When Ca3Zn3Ga (space group C2/m) is calculated with r2SCAN, the V_zz at the Ga nucleus is 5.90 ×10²¹ V/m², the Ga quadrupolar asymmetry parameter η_Q is 0.09, the size of the Ga NMR quadrupolar coupling C_Q is 24.4 MHz and the highest NQR transition frequency for Ga is 12.2 MHz.

When Ba2NbF8 (space group Cm) is calculated with r2SCAN, the V_zz at the Ba nucleus is -11.0 ×10²¹ V/m², the Ba quadrupolar asymmetry parameter η_Q is 0.48, the size of the Ba NMR quadrupolar coupling C_Q is 62.7 MHz, the highest NQR transition frequency for Ba is 32.5 MHz, the V_zz at the Nb nucleus is 16.9 ×10²¹ V/m² and the Nb quadrupolar asymmetry parameter η_Q is 0.82.

We ran r2SCAN on Ca2YGaO (space group P4/mmm) and found that its V_zz at the Ga nucleus is -0.28 ×10²¹ V/m², its Ga quadrupolar asymmetry parameter η_Q is 0.00, its size of the Ga NMR quadrupolar coupling C_Q is 1.15 MHz, its highest NQR transition frequency for Ga is 0.575 MHz, its V_zz at the O nucleus is 1.48 ×10²¹ V/m² and its O quadrupolar asymmetry parameter η_Q is 0.00.

We ran r²SCAN+U on Fe2PaF11 (space group Ibam) and found that its V_zz at the Fe nucleus is -5.81 ×10²¹ V/m² and its Fe quadrupolar asymmetry parameter η_Q is 0.81.

We ran r2SCAN on YSc2MgZn4 (space group R-3m) and found that its V_zz at the Y nucleus is -3.84 ×10²¹ V/m², its Y quadrupolar asymmetry parameter η_Q is 0.00, its V_zz at the Sc nucleus is 0.21 ×10²¹ V/m², its Sc quadrupolar asymmetry parameter η_Q is 0.00, its size of the Sc NMR quadrupolar coupling C_Q is 1.11 MHz and its highest NQR transition frequency for Sc is 0.238 MHz.

We ran r2SCAN on Ca2LaRh (space group Pnma) and found that its V_zz at the Ca nucleus is -1.56 ×10²¹ V/m², its Ca quadrupolar asymmetry parameter η_Q is 0.84, its size of the Ca NMR quadrupolar coupling C_Q is 1.54 MHz, its highest NQR transition frequency for Ca is 0.306 MHz, its V_zz at the La nucleus is 10.2 ×10²¹ V/m² and its La quadrupolar asymmetry parameter η_Q is 0.20.

When RbLiO (space group Pnma) is calculated with r2SCAN, the V_zz at the Rb nucleus is 3.88 ×10²¹ V/m², the Rb quadrupolar asymmetry parameter η_Q is 0.92, the size of the Rb NMR quadrupolar coupling C_Q is 12.5 MHz, the highest NQR transition frequency for Rb is 7.10 MHz, the V_zz at the Li nucleus is 0.55 ×10²¹ V/m² and the Li quadrupolar asymmetry parameter η_Q is 0.51.

We ran r2SCAN on MgPdAg14 (space group Amm2) and found that its V_zz at the Mg nucleus is -0.49 ×10²¹ V/m², its Mg quadrupolar asymmetry parameter η_Q is 0.62, its size of the Mg NMR quadrupolar coupling C_Q is 2.38 MHz, its highest NQR transition frequency for Mg is 0.670 MHz, its V_zz at the Pd nucleus is 4.32 ×10²¹ V/m² and its Pd quadrupolar asymmetry parameter η_Q is 0.19.